Computed values

Compound; Space group; Method; Remark; Result
CaSi(BO3)2; R-3; r²SCAN; -; unit cell volume (hexagonal axes, 30 atoms) 282.3 Å³
BiGaFe3Cr3; Pm, #6; PET-OMat-S (machine-learned potential); -; unit cell volume (8 atoms) 112.6 Å³
Mo2Ta2GeSi; P4mm, #99; LAK; -; "unit cell volume 98.46 Å³; number of formula units Z 1; volume per atom 16.41 Å³"
AlAs (aluminum arsenide); P4_2/mnm, #136; PBEsol; -; "unit cell volume 192.8 Å³; number of atoms in the cell 8; volume per atom 24.10 Å³"
InGa5ScN7; R3m; PBEsol; -; "unit cell volume (hexagonal axes) 517.9 Å³; number of formula units Z 3"
K2O2 (potassium peroxide); Cmce, #64; PBEsol; -; unit cell volume (16 atoms) 295.5 Å³
Ag; Fm-3m; LAK; -; unit cell volume (4 atoms) 77.32 Å³
GaIn2Co6Sc3; C2/m, #12; PET-OMat-S (machine-learned potential); -; "unit cell volume (24 atoms) 347.3 Å³; volume per atom 14.47 Å³"
ScLaMgO4; I4mm, #107; CHGNet 0.3.0 (machine-learned potential); -; "unit cell volume 176.3 Å³; number of formula units Z 2"
BaMnO3 (barium manganite); P6_3mc, #186; PBE0; -; "unit cell volume 136.1 Å³; number of formula units Z 2"
Rb2OHBr; P2_1/m, #11; r2SCAN+rVV10; -; unit cell volume (Z = 2) 254.6 Å³
Cu2Ba; Cmmm, #65; PBEsol; -; unit cell volume (6 atoms) 140.5 Å³
K2ZrF6 (potassium hexafluorozirconate); C2/c, #15; PBEsol; -; unit cell volume (Z = 4) 517.7 Å³
VMoH; Cm; PET-OMat-S (machine-learned potential); -; "unit cell volume 63.52 Å³; number of formula units Z 2"
Ti2P; P-62m, #189; r²SCAN; -; unit cell volume (9 atoms) 132.5 Å³
Al3CuO5; P2_1/m, #11; r²SCAN; -; unit cell volume (72 atoms) 681.1 Å³
CsAg2TaS4; I-42m; r2SCAN+rVV10; -; "unit cell volume 415.7 Å³; number of atoms in the cell 16; volume per atom 25.98 Å³"
IrRuGe2; P4/mmm, #123; PBEsol; -; "unit cell volume 55.77 Å³; number of atoms in the cell 4"
SrHfO3 (strontium hafnate); Pnma, #62; HSE06; -; unit cell volume (Z = 4) 273.0 Å³
PtCo2RuSi8; P4/mmm, #123; SevenNet-l3i5 (machine-learned potential); doubtful: it relaxed to a cell whose proportions differ from the given one's by over 8%; "unit cell volume (Z = 1) 168.8 Å³; volume per atom 14.06 Å³"
Ru4Bi3YO14; R-3m, #166; r²SCAN; -; unit cell volume (hexagonal axes, Z = 3) 816.4 Å³
CaLa2Ta2N6; I4/mmm; r²SCAN; -; unit cell volume (22 atoms) 325.6 Å³
Al3AuPd5Zr3; Imm2, #44; HSE03; -; unit cell volume (24 atoms) 404.0 Å³
CuCo; P-6m2, #187; LDA; -; "unit cell volume 21.01 Å³; number of formula units Z 1; volume per atom 10.51 Å³"
AgTeO4; P-1, #2; r²SCAN; -; "unit cell volume (Z = 2) 158.3 Å³; volume per atom 13.19 Å³"
SnMoTi2; Cmcm, #63; PET-OMat-S (machine-learned potential); -; unit cell volume (16 atoms) 277.5 Å³
MoVS4; P2/m; vdW-DF-C09; -; unit cell volume (6 atoms) 100.5 Å³
LaGdO3 (lanthanum gadolinium oxide); P3m1, #156; PBE; -; unit cell volume (5 atoms) 77.77 Å³
Y2ScAlN4; Cm; PBEsol; -; "unit cell volume 197.0 Å³; number of formula units Z 2"
LiBrF2; P6_3/mmc, #194; PBEsol; -; unit cell volume (8 atoms) 120.8 Å³
InZnLa2; P4/mmm, #123; r²SCAN; -; "unit cell volume 114.8 Å³; number of formula units Z 1; volume per atom 28.70 Å³"
CrVMoNbC2; P4mm, #99; r²SCAN; -; unit cell volume (Z = 1) 68.94 Å³